DFT results

With PET-OMat-S (machine-learned potential), we obtain for Pt6Ge2Si [P-6, No. 174] a cell volume (9 atoms) of 140.3 Å³.
Calculations on TiSn2SiO8 [P3m1, No. 156] with r2SCAN yield a conventional cell volume (12 atoms) of 290.6 Å³ and a volume per atom of 24.22 Å³.
Calculations on AuSi [Cmcm, No. 63] with r2SCAN yield a volume of the conventional unit cell (8 atoms) of 143.4 Å³.
Calculations on BaZrSe3 [I4/mcm, No. 140] with PET-MAD-S 1.6 (machine-learned potential) yield a volume of the unit cell (20 atoms) of 569.3 Å³ and a volume per atom of 28.46 Å³.
With r²SCANh, we obtain for Ag8Cu7Al16RhS32 [P-42m, No. 111] a volume of the unit cell of 1270 Å³ and a number of formula units Z of 1.
Calculations on NbWMo2Rh2 [Imm2, No. 44] with SevenNet-l3i5 (machine-learned potential) yield a unit cell volume (12 atoms) of 193.3 Å³ and a volume per atom of 16.11 Å³.
Calculations on GaAlP2 [Cm, No. 8] with LDA yield a unit cell volume of 476.7 Å³ and a number of formula units Z of 6.
With PET-OMat-S (machine-learned potential), we obtain for Nb4Pt [C2/m] a cell volume (Z = 2) of 175.9 Å³.
With PET-MAD-S 1.6+D3(BJ) (machine-learned potential), we obtain for B3 AlP a unit-cell volume (8 atoms) of 162.0 Å³.
Calculations on ZrHf2W [P4/mmm] with vdW-DF-cx yield a unit cell volume (4 atoms) of 80.45 Å³ and a volume per atom of 20.11 Å³.
With r²SCAN+rVV10, we obtain for Sn3MoSe2Te6 [P3m1, No. 156] a cell volume V of 339.3 Å³ and a number of atoms in the cell of 12.
With PET-OMat-S (machine-learned potential), we obtain for Mg2CuAu3Zn10 [Cm, No. 8] a unit cell volume (32 atoms) of 520.8 Å³ and a volume per atom of 16.27 Å³.
With PBEsol, we obtain for La2HfScGa4 [P4/mmm, No. 123] a unit cell volume (Z = 1) of 171.5 Å³ and a volume per atom of 21.44 Å³.
With r²SCAN+rVV10, we obtain for TiMoCoAl [Pmmm, No. 47] a unit-cell volume of 54.97 Å³ and a number of atoms in the cell of 4.
Calculations on AgFe2OCl5 [Cm] with r²SCAN+U+rVV10 yield a unit cell volume (Z = 2) of 376.0 Å³.
Calculations on InAl3NAs3 [Cm, No. 8] with PBEsol yield a unit cell volume (16 atoms) of 321.5 Å³.
Calculations on MgFeO2 [P4/mmm, No. 123] with SOGGA yield a unit cell volume (4 atoms) of 37.82 Å³ and a volume per atom of 9.456 Å³.
With r2SCAN, we obtain for NbGa2 [I4_1/amd, No. 141] a unit cell volume (Z = 8) of 386.2 Å³.
With MACE-MPA-0 (machine-learned potential), we obtain for TmPtSb [F-43m, No. 216] a volume of the unit cell of 279.3 Å³ and a number of atoms in the cell of 12.
Calculations on CdZnSSe [Pmm2] with LDA yield a volume of the conventional unit cell (4 atoms) of 91.12 Å³ and a volume per atom of 22.78 Å³.
Calculations on Mg4SnS3Te2 [Cm, No. 8] with r2SCAN yield a unit cell volume (20 atoms) of 445.3 Å³ and a volume per atom of 22.26 Å³.
With r²SCAN+rVV10, we obtain for Hg5SeS4 [P3m1, No. 156] a unit cell volume of 525.4 Å³ and a number of formula units Z of 2.
With r2SCAN, we obtain for Mg2OS [I-42d, No. 122] a volume of the conventional unit cell of 262.0 Å³ and a number of formula units Z of 4.
Calculations on LaFe2Ga [P6_3/mmc, No. 194] with PBEsol yield a volume of the conventional unit cell (8 atoms) of 147.3 Å³.